- selenium (Se) [Cmme], at 3 GPa: rVV10 DOS near EF (about ±0.4 eV) 0.314 states/eV per atom